DFT results

| compound | space group | functional | result |
|---|---|---|---|
| NaTiO$_{4}$B | Pnma | DFT-r2SCAN | unit cell volume (28 atoms) 283.1 Å³ |
| RbBS$_{2}$O$_{8}$ | P4/ncc | DFT-r2SCAN | volume of the conventional unit cell (Z = 4) 647.0 Å³ |
| MnMoB2 | I-4m2 | MACE-MPA-0 (machine-learned potential) | conventional cell volume 148.9 Å³; number of formula units Z 4; volume per atom 9.309 Å³ |
| SnZr$_{2}$ | I4/mcm | DFT (LDA) | cell volume 261.3 Å³; number of atoms in the cell 12 |
| WCrCN | P3m1 | DFT-PBEsol | cell volume V (Z = 1) 36.67 Å³; volume per atom 9.167 Å³ |
| Ta2WS5Se | Cm | r²SCAN+D3(BJ) | volume of the conventional unit cell 346.9 Å³; number of formula units Z 2 |
| PdK$_{2}$Cl$_{4}$ | P4/mmm | SCAN | conventional cell volume 200.8 Å³; number of atoms in the cell 7 |
| TaTiRu3Co3 | P4mm | DFT-PBEsol | cell volume (Z = 1) 101.5 Å³ |
| Fe2TiO4 | C2/m | r²SCAN+U | volume of the unit cell (Z = 2) 160.2 Å³ |
| IrCoTi$_{4}$ | P3m1 | DFT-r2SCAN | cell volume V (Z = 1) 89.94 Å³ |
| ThRh3B | Pm-3m | DFT-r2SCAN | volume of the unit cell (Z = 1) 76.90 Å³ |
| Pt12AgIn3 | P4/mmm | DFT-r2SCAN | conventional cell volume (Z = 1) 256.8 Å³ |